- MgHfAs2 (magnesium hafnium arsenide) [#166]: HSE06 unit cell volume (hexagonal axes, Z = 3) 246.5 Å³
- Tl2Mg(CO3)2 [#148]: r2SCAN+rVV10 unit cell volume (hexagonal axes, 33 atoms) 471.2 Å³, volume per atom 14.28 Å³
- Ti3Ir3GeSi2 [#189]: MACE-MPA-0 (machine-learned potential) unit cell volume 134.3 Å³, number of formula units Z 1
- Au-Ag-Al compound Au2AgAl [#123]: PBEsol unit cell volume (4 atoms) 65.19 Å³